Calculated properties

Formula & Symmetry & Method & Heat of formation [eV atom⁻¹] \\
\hline
Mn3Mg3Se2Te4 & Cm, monoclinic & DFT (PBEsol) & -0.5 \\
LiBaOH & P4/nmm & mBEEF & -1.7 \\
RbK2ZnCl5 & I4/mcm, tetragonal & r²SCAN+rVV10 & -2.1 \\
K2CeThSe4 & P2/m & r²SCAN+rVV10 & -1.9 \\